DFT results

| crystal | symmetry | case | method | result |
|---|---|---|---|---|
| Sc2RuZn2 | I4/mmm | (101) surface, ending in Sc over Zn | r2SCAN | Sc surface-atom displacement along the outward normal, referenced to the slab center 0.00 angstrom |
| defect chalcopyrite Ga₂ZnS₄ | - | (100) face, half a plane of S termination above ZnGa₂ | r2SCAN | S surface-atom displacement along the outward normal, referenced to the slab center 0.10 angstrom |
| Ni3Sn-type Rh₃Mo | - | (101̄0) face, 2 Rh termination above MoRh | r2SCAN | Rh surface-atom displacement along the outward normal, referenced to the slab center -0.08 angstrom |
| HgBa | Pm3̄m | (111) face, half a plane of Hg termination above Ba | r2SCAN | Hg surface-atom displacement along the outward normal, referenced to the slab center -0.42 angstrom |